First-principles data

Crystal; Symmetry; Method; Volume of the conventional unit cell [Å³]; Number of formula units Z; Volume per atom [Å³]
OsP₁₂Ru₂; P1, #1; r2SCAN meta-GGA; 233.8; 1; 15.58